Computed values

When ζ′-Au5Sn (uniaxially strained by +2.4% along [0001], zero transverse strain) is calculated with PW91, the DOS within ~0.2 eV of E_F is 0.244 states/eV per atom. We ran SCAN on ordered TiSi0.5Ge0.5 (Pmmm, No. 47) (+1% isotropic strain within the (001) plane) and found that its DOS within ~0.2 eV of E_F is 0.527 states/eV per atom. When hexagonal close-packed Ag is calculated with DFT-r2SCAN, the DOS within ~0.2 eV of E_F is 0.277 states/eV per atom and the avg. Fermi velocity v_F is 13.75 10⁵ m/s. We ran DFT-r2SCAN on NbTa2CN2 (P-6m2, No. 187) and found that its DOS within ~0.2 eV of E_F is 0.390 states/eV per atom, its G_H is 216.8 GPa, its VRH Young's modulus is 533.0 GPa, its elastic stiffness constant C11 is 608.1 GPa, its elastic stiffness constant C12 is 201.4 GPa and its elastic stiffness constant C13 is 127.9 GPa. We ran MS2 on BiIn2 (Fm-3m, No. 225) (constrained to the AuIn2 lattice) (remark: doubtful) and found that its DOS within ~0.2 eV of E_F is 0.553 states/eV per atom. When Hf2Pd (I4/mmm) (+1% biaxial strain in the (001) plane, other dimensions held) is calculated with DFT-r2SCAN, the DOS within ~0.2 eV of E_F is 0.597 states/eV per atom, the avg. Fermi velocity v_F is 4.894 10⁵ m/s, the orientationally averaged unscreened plasma frequency is 4.702 eV, the ab-plane unscreened plasma frequency is 4.790 eV, the Drude plasma energy ħω_p along the c axis is 4.523 eV and the ρ × λ (directional average) is 12.31 10⁻¹⁶ Ω m². We ran DFT-PBE on TiMo2 (I4/mmm) and found that its DOS within ~0.2 eV of E_F is 0.808 states/eV per atom and its avg. Fermi velocity v_F is 4.701 10⁵ m/s. We ran DFT-PBEsol on rhombohedral Sb (R-3m, No. 166) ((0001)-plane biaxial strain: +2%, cell clamped out of plane) (remark: doubtful: the k-mesh, or the interpolation on it, may be too coarse) and found that its DOS within ~0.2 eV of E_F is 0.059 states/eV per atom. We ran DFT-r2SCAN on LiMgRhSn (F-43m) and found that its DOS within ~0.2 eV of E_F is 0.390 states/eV per atom and its avg. Fermi velocity v_F is 8.192 10⁵ m/s. When the (11-20) facet of CoAg (P-6m2, No. 187) (film thickness 4.1 Å) is calculated with RPBE, the DOS within ~0.2 eV of E_F is 0.990 states/eV per atom, the spin polarization near E_F is -62.91 % and the max. atomic spin moment m_s is 1.964 Bohr magnetons. We ran DFT (LDA) on Ti3ZrN4 (P-6m2) and found that its DOS within ~0.2 eV of E_F is 0.325 states/eV per atom. When NbMoN2 (Pmm2) (on the lattice of WMoN2) is calculated with DFT-r2SCAN, the DOS within ~0.2 eV of E_F is 0.371 states/eV per atom and the avg. Fermi velocity v_F is 4.940 10⁵ m/s. When TiC2 (P6/mmm, No. 191) (constrained to the TiB2 lattice) is calculated with DFT-PBEsol, the DOS within ~0.2 eV of E_F is 0.402 states/eV per atom and the avg. Fermi velocity v_F is 6.586 10⁵ m/s. We ran DFT-r2SCAN on NbRuSi (F-43m) (on the lattice of VRuSi) and found that its DOS within ~0.2 eV of E_F is 1.014 states/eV per atom and its avg. Fermi velocity v_F is 3.774 10⁵ m/s. We ran r2SCAN+rVV10 on the (110) facet of B2 ScAg (Pm-3m, No. 221) (film thickness 12.2 Å) and found that its DOS within ~0.2 eV of E_F is 0.900 states/eV per atom. When TiAl (P-3m1) is calculated with DFT-PBE, the DOS within ~0.2 eV of E_F is 0.753 states/eV per atom and the avg. Fermi velocity v_F is 3.710 10⁵ m/s.